Rh3Si2 (P-3m1) was studied in r²SCAN, where its E_above_hull equals 0.0 meV/atom, its energy of cohesion equals 5.99 eV per atom, its D(E_F) equals 0.23 per eV per atom, its unenhanced Sommerfeld coefficient γ equals 2.70 mJ/(mol K²) and its theoretical density equals 8.79 g/cm³.
BiTaTi2 (#123) was studied in r²SCAN, where its E_above_hull equals 73 meV/atom, its energy of cohesion equals 5.02 eV per atom, its D(E_F) equals 0.75 per eV per atom, its unenhanced Sommerfeld coefficient γ equals 7.04 mJ/(mol K²), its theoretical density equals 10.72 g/cm³ and its SOC-corrected formation energy equals -0.088 eV per atom.
Within r²SCAN, AlCu5Y12 (#71) is found to have an E_above_hull of 13 meV/atom, an energy of cohesion of 4.21 eV per atom, a D(E_F) of 0.78 per eV per atom, an unenhanced Sommerfeld coefficient γ of 32.9 mJ/(mol K²) and a theoretical density of 5.07 g/cm³.
Within r²SCAN, Au2Cu5Ge (#139) is found to have an E_above_hull of 39 meV/atom, an energy of cohesion of 3.77 eV per atom, a D(E_F) of 0.29 per eV per atom, an unenhanced Sommerfeld coefficient γ of 5.36 mJ/(mol K²), a theoretical density of 12.08 g/cm³ and a SOC-corrected formation energy of -0.003 eV per atom.
CuPdRhSb (#216) was studied in r²SCAN, where its E_above_hull equals 88 meV/atom, its energy of cohesion equals 4.25 eV per atom, its D(E_F) equals 0.55 per eV per atom, its unenhanced Sommerfeld coefficient γ equals 5.20 mJ/(mol K²), its theoretical density equals 10.83 g/cm³ and its SOC-corrected formation energy equals -0.249 eV per atom.
CrPt5 (#123) was studied in PBEsol+DMFT, where its electronic specific-heat coefficient γ equals 26.130 mJ/(mol K²).
Within r²SCAN, As2PY3 (#70) is found to have an E_above_hull of 3 meV/atom, an energy of cohesion of 5.41 eV per atom, a D(E_F) of 0.07 per eV per atom, an unenhanced Sommerfeld coefficient γ of 1.02 mJ/(mol K²) and a theoretical density of 5.14 g/cm³.
Within r²SCAN+rVV10, AuBi2Sn (#129) is found to have an E_above_hull of 104 meV/atom, an energy of cohesion of 3.06 eV per atom, a D(E_F) of 0.45 per eV per atom, an unenhanced Sommerfeld coefficient γ of 4.24 mJ/(mol K²), a theoretical density of 10.67 g/cm³ and a SOC-corrected formation energy of 0.037 eV per atom.
CuRhSr6 (#163) was studied in r²SCAN, where its E_above_hull equals 46 meV/atom, its energy of cohesion equals 2.61 eV per atom, its D(E_F) equals 0.70 per eV per atom, its unenhanced Sommerfeld coefficient γ equals 13.28 mJ/(mol K²) and its theoretical density equals 3.36 g/cm³.
Experimentally, O2Ti (I41/amd) has a linear thermal expansion coefficient of 10.2 10⁻⁶/K (anatase, polycrystal), a heat capacity of 56.44 J/(mol K) (anatase, 298.15 K) and a standard entropy of 50 J/(mol K) (anatase, 298.15 K). Experimentally, O2Ti (rutile, P42/mnm) has a Grüneisen parameter of 1.3 (298 K). anatase O2Ti (#141) was studied in r²SCAN, where its coefficient of linear expansion at room temperature averaged over the three principal axes equals 4.519 ppm/K, its mean Gruneisen parameter ⟨γ⟩ (300 K) equals 0.954, its molar heat capacity at constant pressure and 300 K equals 55.38 J/(mol K) and its entropy S at T = 298.15 K equals 49.50 J/(mol K).
In experiments on NbSi2 (P6222), the Sommerfeld coefficient is 3.45 mJ/(mol K²) (low-temperature specific heat). NbSi2 (Cmcm) was studied in PBEsol+DMFT, where its electronic specific-heat coefficient γ equals 3.198 mJ/(mol K²).
Ga2NbTa2 (#127) was studied in PBEsol+DMFT, where its electronic specific-heat coefficient γ equals 4.360 mJ/(mol K²).
Within r²SCAN, Y2Rh12P7 (P-3) is found to have an E_above_hull of 19 meV/atom, an energy of cohesion of 5.65 eV per atom, a D(E_F) of 0.63 per eV per atom, an unenhanced Sommerfeld coefficient γ of 31.1 mJ/(mol K²) and a theoretical density of 8.94 g/cm³.
inverse spinel Co2CuO4 (#74) was studied in r²SCAN+U, where its phonon contribution to the entropy (T = 50 K) equals 3.5 J/(mol K), its phonon contribution to the entropy (T = 100 K) equals 18.2 J/(mol K), its phonon contribution to the entropy (T = 200 K) equals 63.0 J/(mol K), its phonon contribution to the entropy (T = 298 K) equals 107.8 J/(mol K), its phonon contribution to the entropy (T = 600 K) equals 210.0 J/(mol K) and its phonon contribution to the entropy (T = 1000 K) equals 294.0 J/(mol K).
BaEuMgTe3 (#63) was studied in r²SCAN+rVV10, where its E_above_hull equals 37 meV/atom, its energy of cohesion equals 4.00 eV per atom, its D(E_F) equals 0.05 per eV per atom, its unenhanced Sommerfeld coefficient γ equals 0.72 mJ/(mol K²), its theoretical density equals 5.45 g/cm³ and its SOC-corrected formation energy equals -1.663 eV per atom.
Within r²SCAN+rVV10, amorphous Si0.7Ca0.3Ox (remark: a learned potential made the glass) is found to have a S_vib at room temperature of 1.95 k_B per atom and a zero-point vibrational energy of 93.2 meV/atom.
Within PBEsol+DMFT, Ni5Ru (#38) is found to have an electronic specific-heat coefficient γ of 66.36 mJ/(mol K²).
delta′-NTi2 was studied in PBEsol+DMFT, where its electronic specific-heat coefficient γ equals 3.915 mJ/(mol K²).
In experiments on B3Si (Imma), the density is 2.47 g/cm³ (orthorhombic, 298 K). Within r²SCAN, B3Si (#74) is found to have an average atomic volume at room temperature of 10.30 Å^3/atom, a mass density at room temperature of 2.44 g/cm³, a static bulk modulus of 162 GPa, an incompressibility at 0 K of 157 GPa, an incompressibility at room temperature of 157 GPa and a Cp at room temperature of 53.2 J/(mol K).
Within r²SCAN+U, Cu3F12FeRb2 (#12) is found to have an E_above_hull of 3 meV/atom, a D(E_F) of 0.07 per eV per atom, an unenhanced Sommerfeld coefficient γ of 3.1 mJ/(mol K²) and a theoretical density of 4.01 g/cm³.
antiperovskite Fe3NPt was studied in r²SCAN, where its isochoric molar heat capacity at 50 K equals 31.5 J/(mol K), its isochoric molar heat capacity at 100 K equals 66.0 J/(mol K), its isochoric molar heat capacity at 200 K equals 95.0 J/(mol K), its isochoric molar heat capacity at 298 K equals 107.5 J/(mol K), its isochoric molar heat capacity at 600 K equals 119.5 J/(mol K) and its isochoric molar heat capacity at 1000 K equals 122.5 J/(mol K).
Ir2Ni2Pt3 (#160) was studied in PBEsol+DMFT, where its electronic specific-heat coefficient γ equals 25.641 mJ/(mol K²).
MgRh2Y2 (#71) (at 6 GPa) was studied in PBEsol+DMFT, where its electronic specific-heat coefficient γ equals 6.810 mJ/(mol K²).
CaIn2La3 (#51) was studied in r²SCAN, where its E_above_hull equals 3 meV/atom, its energy of cohesion equals 3.64 eV per atom, its D(E_F) equals 0.36 per eV per atom, its unenhanced Sommerfeld coefficient γ equals 5.04 mJ/(mol K²) and its theoretical density equals 5.80 g/cm³.